First-principles data

GGA-PBEsol gives hafnium palladium silver silicide (HfPdAgSi<sub>2</sub>) in I-4m2 a unit-cell volume of 158.5 Å³ and a number of formula units Z of 2.

r²SCAN+U predicts that ScCm<sub>7</sub>Mo<sub>6</sub>O<sub>30</sub> in R-3 has a unit-cell volume (hexagonal axes) of 1778 Å³ and a number of atoms in the cell of 132.